When Ir5Pt3 (P4/mmm) is calculated with r2SCAN meta-GGA, the volume of the unit cell is 117.0 Å³, the number of formula units Z is 1 and the volume per atom is 14.62 Å³. When thallium manganese trichloride (Pnma, No. 62) is calculated with r2SCAN+U, the volume of the unit cell is 510.0 Å³ and the number of atoms in the cell is 20. When mercury(II) metavanadate (Amm2, No. 38) is calculated with DFT (PBEsol), the volume of the unit cell (Z = 2) is 318.6 Å³. We ran HSE06 hybrid DFT on Pd5SnAs2 (Immm, No. 71) and found that its volume of the unit cell (16 atoms) is 268.9 Å³. When BaVAsO6 (P-31c, No. 163) is calculated with DFT (PBEsol), the volume of the unit cell is 248.2 Å³, the number of formula units Z is 2 and the volume per atom is 13.79 Å³. When SrPrCu2Ge2 (P-3m1, No. 164) is calculated with r2SCAN meta-GGA, the volume of the unit cell is 133.9 Å³ and the number of formula units Z is 1. We ran r2SCAN+D3(BJ) on Bi8Se9 (R-3m, No. 166) and found that its volume of the unit cell (hexagonal axes, Z = 3) is 1518 Å³. When NaTiSe2 (I-4m2, No. 119) is calculated with DFT-LDA, the volume of the unit cell is 180.6 Å³ and the number of formula units Z is 2. When SrLaPt2Ge4 (Amm2, No. 38) is calculated with r2SCAN meta-GGA, the volume of the unit cell (16 atoms) is 343.0 Å³. We ran r2SCAN meta-GGA on CsMn3ZnSb3 (Pma2, No. 28) and found that its volume of the unit cell (Z = 2) is 455.2 Å³. When Au7Ni2 (P-31m) is calculated with EAM (force field), the volume of the unit cell is 142.4 Å³ and the number of formula units Z is 1. When Cs2Li4PSb (Pmm2, No. 25) is calculated with PET-MAD-S 1.6 (machine-learned potential), the volume of the unit cell is 228.3 Å³ and the number of formula units Z is 1. When NaLiAs2Te4 (R-3m, No. 166) is calculated with r2SCAN+rVV10, the volume of the unit cell (hexagonal axes) is 641.8 Å³, the number of formula units Z is 3 and the volume per atom is 26.74 Å³. We ran DFT (PBEsol) on Ba2SiSe4 (P21/m) and found that its volume of the unit cell is 410.7 Å³, its number of atoms in the cell is 14 and its volume per atom is 29.34 Å³. We ran DFT (PBE) on O3-NaScO2 and found that its volume of the unit cell (hexagonal axes) is 143.8 Å³ and its number of atoms in the cell is 12. We ran PET-OMat-S (machine-learned potential) on SrAg2AlSe4 (I222) and found that its volume of the unit cell is 404.7 Å³, its number of formula units Z is 2 and its volume per atom is 25.30 Å³. We ran DFT-LDA on NpN2 (Fm-3m, No. 225) and found that its volume of the unit cell (12 atoms) is 135.5 Å³. When LiBa35O36 (P3m1, No. 156) is calculated with r2SCAN0, the volume of the unit cell is 1452 Å³, the number of atoms in the cell is 72 and the volume per atom is 20.17 Å³. We ran r2SCAN+D3(BJ) on SiGe3S4 (Cm, No. 8) and found that its volume of the unit cell is 375.7 Å³ and its number of formula units Z is 2. We ran r2SCAN+rVV10 on Ba2Cd2As3 (C2/m, No. 12) and found that its volume of the unit cell (Z = 4) is 801.9 Å³. When Sr2NiUO6 (P21/c, No. 14) is calculated with r2SCAN+U, the volume of the unit cell (20 atoms) is 272.6 Å³ and the volume per atom is 13.63 Å³. When CsLaCu2OI4 (P2/m, No. 10) is calculated with DFT (PBEsol), the volume of the unit cell (Z = 8) is 2285 Å³. When ilmenite-type cadmium metastannate is calculated with r2SCAN meta-GGA, the volume of the unit cell (hexagonal axes, 30 atoms) is 393.3 Å³ and the volume per atom is 13.11 Å³. We ran r2SCAN meta-GGA on AgNb3O8 (P21/c, No. 14) and found that its volume of the unit cell (Z = 4) is 602.4 Å³ and its volume per atom is 12.55 Å³.